[DFT-r2SCAN] Sc₆FeCo₅ (Immm): average volume per atom = 15.7 Å3/atom
[DFT-r2SCAN] changchengite (BiIrS): F_vib including zero-point energy at 50 K = 34 meV per atom, F_vib including zero-point energy at 100 K = 30 meV per atom, F_vib including zero-point energy at 200 K = 13 meV per atom, F_vib including zero-point energy at 298 K = -16 meV per atom, F_vib including zero-point energy at 600 K = -145 meV per atom, F_vib including zero-point energy at 1000 K = -375 meV per atom
[DFT-HSE06] TiTa₄S₈ (P6₃/mmc): computed energy gap = 0.00 eV
[DFT-HSE06] Ba₃Hf₂MoO₉ (C2/m): maximum absolute local magnetic moment on Mo (atomic-sphere integration) = 1.06 Bohr magnetons
[r²SCAN+rVV10 with HSE06 band edges] bismuthinite (Bi2S3) (Pnma), Bi vacancy, site 4c at 0.01 0.25 0.17, in the growth that favours it most: defect formation energy of the +3 charge state for EF at the valence band edge = -1.20 eV, defect formation energy of the +2 charge state for EF at the valence band edge = -0.40 eV, defect formation energy of the +1 charge state for EF at the valence band edge = 0.12 eV, defect formation energy of the 0 charge state for EF at the valence band edge = 1.79 eV, defect formation energy of the -1 charge state for EF at the valence band edge = 2.59 eV, defect formation energy of the -2 charge state for EF at the valence band edge = 4.38 eV
[DFT-HSE06] LaGaSe2 (R-3m): computed Eg^dir = 2.19 eV
[DFT-r2SCAN] Na₂Pd₃O₇ (P-1): convex hull distance ΔE_hull = 0.0 meV per atom, E_coh = 3.74 eV atom⁻¹, crystal density = 5.17 g/cm^3
[r²SCAN+U] Sr₃LaMnCrO₈ (Amm2), for T = 600 K: phonon thermal conductivity in the a direction inside one 100 nm grain = 2.6 W m-1 K-1, lattice thermal conductivity along the b axis within a single 100 nm grain = 2.6 W m-1 K-1, c-axis κph within one 100 nm crystallite = 2.1 W m-1 K-1